DFT results

At the r2SCAN+rVV10 level, Li2ZnTe2 (Ibam) shows a cell volume of 474.2 Å³, a number of atoms in the cell of 20 and a volume per atom of 23.71 Å³.

According to rSCAN, HfMn2As2 (I4/mmm) has a cell volume (Z = 2) of 146.8 Å³.

According to HSE06+D3(BJ), YZnPS (R-3m) has a cell volume (hexagonal axes) of 499.4 Å³ and a number of atoms in the cell of 24.

At the r2SCAN level, Ir2SnP (P21/c) shows a cell volume of 270.4 Å³ and a number of atoms in the cell of 16.

At the PET-MAD-S 1.6 (machine-learned potential) level, ZnTe (F-43m) shows a cell volume (8 atoms) of 228.3 Å³.

At the PET-OMat-S (machine-learned potential) level, CsBr3 (R-3m) shows a cell volume (hexagonal axes) of 732.5 Å³ and a number of formula units Z of 3.

At the LDA level, Cs6OI4 (R-3c) shows a cell volume (hexagonal axes) of 2934 Å³ and a number of atoms in the cell of 66.

At the PBEsol level, LaY3Te4O4 (C2) shows a cell volume of 500.6 Å³ and a number of atoms in the cell of 24.

At the PBEsol level, Sc2AsSb (R-3m) shows a cell volume (hexagonal axes) of 264.9 Å³ and a number of formula units Z of 3.

According to LDA, Ag4CaAs2 (R-3m) has a cell volume (hexagonal axes) of 389.7 Å³, a number of atoms in the cell of 21 and a volume per atom of 18.56 Å³.

According to r2SCAN+rVV10, Zr5Se8 (Cm) has a cell volume of 613.1 Å³ and a number of atoms in the cell of 26.

According to OFR2, HfNb4 (R-3m) has a cell volume (hexagonal axes, Z = 3) of 275.0 Å³.

At the r2SCAN level, Cs4AuTlSn3 (Cc) shows a cell volume (36 atoms) of 1574 Å³ and a volume per atom of 43.71 Å³.

According to PET-MAD-S 1.6 (machine-learned potential), ZrSi3C2Ge2 (P-4m2) has a cell volume of 121.0 Å³ and a number of formula units Z of 1.

According to r2SCAN, CsRh3O6 (P41) has a cell volume of 606.4 Å³, a number of formula units Z of 4 and a volume per atom of 15.16 Å³.

According to r2SCAN, Ti4SiC2S (P-6m2) has a cell volume (Z = 1) of 101.6 Å³.